Computed values

Pt(110) on a Li₃N(101̄0) substrate was studied in r²SCAN+rVV10 with HSE06 band edges (remark: this method failed a lab check: a barrier's change between two metals on one substrate), where its electron barrier equals 0.520 eV and its hole barrier equals 1.49 eV.
Within r²SCAN with HSE06 band edges, YSi on Si(111), with segregated Er (remark: this method failed its lab check; 4f levels left out) is found to have an electron barrier of 0.44 eV and a hole barrier of 0.68 eV.
Within r²SCAN+rVV10 with HSE06 band edges, tetragonal MoO₂(101) on a ferroelectric orthorhombic HfO₂(210) substrate (remark: this method failed a lab check: a barrier's change between two metals on one substrate) is found to have an electron barrier of 2.32 eV and a hole barrier of 3.72 eV.
SrSn(010) on an InSe(0001) (P6₃/mmc) substrate was studied in r²SCAN+rVV10 with HSE06 band edges (remark: this method failed a lab check: a barrier's change between two metals on one substrate), where its electron barrier equals -0.27 eV and its hole barrier equals 1.40 eV.
Within r²SCAN+rVV10 with HSE06 band edges, Co₂FeSi(110) on an AlSb(110) substrate (remark: this method failed a lab check: a barrier's change between two metals on one substrate) is found to have an electron barrier of 0.78 eV and a hole barrier of 0.77 eV.
Within r²SCAN+rVV10 with HSE06 band edges, Pm-3m RuAl(110) on P2/c Lu2WO6(001) (remark: this method failed a lab check: a barrier's change between two metals on one substrate) is found to have an electron barrier of 1.32 eV and a hole barrier of 3.42 eV.
Within r²SCAN+rVV10 with HSE06 band edges, the interface between Ir(001) and B-type pentoxide-structured Nb₂O₅(100) is found to have an electron barrier of 1.14 eV.
Within r²SCAN with HSE06 band edges, a Ni₂Si contact to Ge(100) is found to have an electron barrier of 0.634 eV and a hole barrier of 0.0185 eV.
Within r²SCAN with HSE06 band edges, an Y₃Si₅ contact to InAs(110) (remark: this method failed a lab check: a barrier's change between two contacts on one III–V crystal; this method failed a lab check: a barrier's change between two nitrides or other such compounds on Si or Ge) is found to have an electron barrier of -0.67 eV and a hole barrier of 0.91 eV.
Fm-3m Pt(111) on C2/c PrNbO4(010) was studied in r²SCAN+rVV10 with HSE06 band edges (remark: this method failed a lab check: a barrier's change between two metals on one substrate; 4f levels left out), where its electron barrier equals 1.67 eV and its hole barrier equals 3.57 eV.
V₈N(110) on a Ba₂In₂O₅(100) substrate was studied in r²SCAN+rVV10 with HSE06 band edges (remark: this method failed a lab check: a barrier's change between two metals on one substrate), where its electron barrier equals -0.58 eV and its hole barrier equals 2.76 eV.
Pt(111) on a PbBr₂(001) substrate was studied in r²SCAN+rVV10 with HSE06 band edges (remark: this method failed a lab check: a barrier's change between two metals on one substrate), where its electron barrier equals 1.40 eV and its hole barrier equals 2.11 eV.
Within r²SCAN+rVV10 with HSE06 band edges, PrMg₂(110) on a cubic CdSe(110) substrate (remark: this method failed a lab check: a barrier's change between two metals on one substrate; 4f levels left out) is found to have an electron barrier of -0.328 eV and a hole barrier of 1.72 eV.
Within r²SCAN+rVV10 with HSE06 band edges, Cu₃Sn(100) on a SnSe(100) (Pnma) substrate (remark: this method failed a lab check: a barrier's change between two metals on one substrate) is found to have an electron barrier of 0.56 eV and a hole barrier of 0.42 eV.
Within r²SCAN+rVV10 with HSE06 band edges, TiN(100) on a CsS(010) substrate (remark: this method failed a lab check: a barrier's change between two metals on one substrate) is found to have an electron barrier of 0.967 eV and a hole barrier of 1.74 eV.
a Zr₂Rh contact to InGaP₂(001) was studied in r²SCAN with HSE06 band edges (remark: this method failed its lab check), where its electron barrier equals 0.72 eV and its hole barrier equals 1.02 eV.
the interface between HfN₀.₅₂O₁.₂₂ and 4H-SiC was studied in r²SCAN with hybrid band edges (remark: a learned potential made the glass; this method failed a lab check: barrier for electrons), where its electron barrier equals 0.113 eV.
ErAs(100) on an AlAs(100) substrate was studied in r²SCAN+rVV10 with HSE06 band edges (remark: this method failed a lab check: a barrier's change between two metals on one substrate; 4f levels left out), where its electron barrier equals 1.61 eV and its hole barrier equals 0.37 eV.
Co(0001) on BaO(001) (rock salt structure) was studied in r²SCAN+rVV10 with HSE06 band edges, where its electron barrier equals 1.48 eV.
Within r²SCAN with HSE06 band edges, a Mo contact to BP(001) (remark: this method failed a lab check: a barrier's change between two contacts on one III–V crystal; this method failed a lab check: a barrier's change between two nitrides or other such compounds on Si or Ge) is found to have an electron barrier of 1.57 eV and a hole barrier of 0.37 eV.
Within HSE06, the interface of PtGe2(100) on Ge(001) (remark: an idealized interface; the same calculation in r2SCAN failed its lab check) is found to have an electron barrier of 0.81 eV and a hole barrier of -0.06 eV.
a Rh contact to InAlAs₂(110) was studied in r²SCAN with HSE06 band edges (remark: this method failed a lab check: a barrier's change between two contacts on one III–V crystal; this method failed a lab check: a barrier's change between two nitrides or other such compounds on Si or Ge), where its electron barrier equals 0.654 eV and its hole barrier equals 0.707 eV.
a PtBi contact to GaN(0001̄) was studied in r²SCAN with HSE06 band edges (remark: this method failed its lab check), where its electron barrier equals 2.09 eV and its hole barrier equals 1.07 eV.
Gd₂BiO₂(103) on a CaGa₄O₇(100) substrate was studied in r²SCAN+rVV10 with HSE06 band edges (remark: this method failed a lab check: a barrier's change between two metals on one substrate; 4f levels left out), where its electron barrier equals 1.15 eV and its hole barrier equals 3.34 eV.
Within r²SCAN+rVV10 with HSE06 band edges, Pd(100) on a RbO(011) substrate (remark: this method failed a lab check: a barrier's change between two metals on one substrate) is found to have an electron barrier of 2.67 eV and a hole barrier of 0.83 eV.
Within r²SCAN+rVV10 with HSE06 band edges, the interface between RuAl(110) and ZrO₂(111) (baddeleyite type) is found to have an electron barrier of 1.66 eV.
Within r²SCAN with hybrid band edges, the interface between Dy₀.₉Ta₀.₁O₀.₉₇N₀.₄₂ and GaN (remark: a learned potential made the glass; this method failed a lab check: barrier for electrons; 4f levels left out) is found to have an electron barrier of 1.186 eV.
a NiP contact to c-BN(110) was studied in r²SCAN with HSE06 band edges (remark: this method failed its lab check), where its electron barrier equals 2.85 eV and its hole barrier equals 2.93 eV.
Within r²SCAN+rVV10 with HSE06 band edges, YCu₅(101̄0) on an YNbO₄(010) substrate (remark: this method failed a lab check: a barrier's change between two metals on one substrate) is found to have an electron barrier of 0.504 eV and a hole barrier of 4.68 eV.
Ti(101̄1) on a Cu₂ZnSiTe₄(103) substrate was studied in r²SCAN+rVV10 with HSE06 band edges (remark: this method failed a lab check: a barrier's change between two metals on one substrate), where its electron barrier equals 0.655 eV and its hole barrier equals 0.224 eV.
Ni(111) on a CoF₂(110) substrate was studied in r²SCAN+rVV10 with HSE06 band edges (remark: this method failed a lab check: a barrier's change between two metals on one substrate), where its electron barrier equals 2.70 eV and its hole barrier equals 2.27 eV.
Within r²SCAN+rVV10 with HSE06 band edges, Ag(100) on a Gd₂O₃(110) substrate (remark: this method failed a lab check: a barrier's change between two metals on one substrate; 4f levels left out) is found to have an electron barrier of 2.37 eV and a hole barrier of 3.02 eV.